Simulation summary

| crystal | symmetry | theory | result |
|---|---|---|---|
| LaScAs2 | R-3m | DFT-r2SCAN | interband part of Im ε(ω) at a photon energy of 0.5 eV 0.96; interband part of Im ε(ω) at a photon energy of 0.75 eV 5.6; interband part of Im ε(ω) at a photon energy of 1 eV 10; interband part of Im ε(ω) at a photon energy of 1.25 eV 13; interband part of Im ε(ω) at a photon energy of 1.5 eV 13; interband part of Im ε(ω) at a photon energy of 2 eV 10 |
| CaSc2Au4Al | R-3m | DFT-r2SCAN | interband part of Im ε(ω) at a photon energy of 3 eV 9.4; interband part of Im ε(ω) at a photon energy of 5 eV 6.7 |
| SrCuBi | P6_3/mmc | r²SCAN+rVV10 | interband part of Im ε(ω) at a photon energy of 0.5 eV 3.2; interband part of Im ε(ω) at a photon energy of 0.75 eV 3.7; interband part of Im ε(ω) at a photon energy of 1 eV 4.8; interband part of Im ε(ω) at a photon energy of 1.25 eV 6.5; interband part of Im ε(ω) at a photon energy of 1.5 eV 5.8; interband part of Im ε(ω) at a photon energy of 2 eV 29 |
| IrO3 | P6_322 | DFT-r2SCAN | interband part of Im ε(ω) at a photon energy of 3 eV 8.4; interband part of Im ε(ω) at a photon energy of 5 eV 3.0 |
| ScCoAl3 | Pnma | DFT-r2SCAN | interband part of Im ε(ω) at a photon energy of 3 eV 15; interband part of Im ε(ω) at a photon energy of 5 eV 11 |
| La4C2N5 | C2/m | DFT-r2SCAN | interband part of Im ε(ω) at a photon energy of 0.5 eV 5.4; interband part of Im ε(ω) at a photon energy of 0.75 eV 7.0; interband part of Im ε(ω) at a photon energy of 1 eV 5.9; interband part of Im ε(ω) at a photon energy of 1.25 eV 5.1; interband part of Im ε(ω) at a photon energy of 1.5 eV 6.6; interband part of Im ε(ω) at a photon energy of 2 eV 5.0 |
| Ba2AuSi | Cmcm | DFT-r2SCAN | interband part of Im ε(ω) at a photon energy of 3 eV 6.8; interband part of Im ε(ω) at a photon energy of 5 eV 6.0 |
| IrAuZn2 | Cmmm | DFT-r2SCAN | interband part of Im ε(ω) at a photon energy of 0.5 eV 12; interband part of Im ε(ω) at a photon energy of 0.75 eV 21; interband part of Im ε(ω) at a photon energy of 1 eV 23; interband part of Im ε(ω) at a photon energy of 1.25 eV 22; interband part of Im ε(ω) at a photon energy of 1.5 eV 21; interband part of Im ε(ω) at a photon energy of 2 eV 16 |
| Sr2CaPd4Ga3 | P-4m2 | DFT-r2SCAN | interband part of Im ε(ω) at a photon energy of 3 eV 8.1; interband part of Im ε(ω) at a photon energy of 5 eV 4.5 |
| Mg2Rh3In2 | R-3m | DFT-r2SCAN | interband part of Im ε(ω) at a photon energy of 3 eV 7.8; interband part of Im ε(ω) at a photon energy of 5 eV 5.6 |
| MgPdPt14 | P4/mmm | DFT-r2SCAN | interband part of Im ε(ω) at a photon energy of 3 eV 11; interband part of Im ε(ω) at a photon energy of 5 eV 4.7 |
| LaFe4B | P6/mmm | DFT-r2SCAN | interband part of Im ε(ω) at a photon energy of 3 eV 14; interband part of Im ε(ω) at a photon energy of 5 eV 7.0 |